The (001) surface of AgCu2SbSe4 (I-42m) was studied in r²SCAN, where its surface ionization energy equals 5.1 eV.

Within HSE06, the BaCoO₂(101̄0) surface (#152) (6.6-Å-thick slab) is found to have a surface ionization energy of 4.4 eV.

the SrTa₄O₁₁(101̄2) surface (#182) (outermost layer O, subsurface Ta₂O, O and 5 O, from the bulk band edges) was studied in r²SCAN, where its surface ionization energy equals 7.1 eV.

Within r²SCAN, the Ga₂AsSb(100) surface (#4) (3.8-Å-thick slab) is found to have a surface ionization energy of 4.7 eV.

The (201̄) face of Zn₂O(SO₄) (#12) (outermost layer 2 O, subsurface O, from the bulk band edges) was studied in HSE06, where its surface ionization energy equals 8.8 eV.

the NaGe₂VO₆(110) surface (#15) (outermost layer O, subsurface VO, from the bulk band edges) was studied in HSE06, where its surface ionization energy equals 6.7 eV.

Within r²SCAN, the diamond-cubic germanium(110) surface (#227) (outermost layer a half layer of Ge, subsurface Ge, from the bulk band edges) is found to have a surface ionization energy of 4.9 eV. Measurements on Ge (Fd-3m) find a surface ionisation energy of 4.8 eV (photoelectric threshold).

the M'-type dysprosium tantalate(010) surface was studied in r²SCAN (remark: 4f levels left out), where its surface ionization energy equals 7.9 eV.

Within rVV10, a 2D form of Mg₂SeI₂ (#164) (1-layer slab) is found to have a surface ionization energy of 6.2 eV.

Within HSEsol, the MgSc₂SnO₆(101̄0) surface (#164) (8.7-Å-thick slab) is found to have a surface ionization energy of 6.3 eV.

the Li₂MgBr₄(010) surface (#65) (outermost layer MgBr₂, subsurface Br, from the bulk band edges) was studied in r²SCAN, where its surface ionization energy equals 7.2 eV.

Within LDA, a sheet of Sb4Se3Te3 (remark: doubtful) is found to have an ionization energy of 5.4 eV.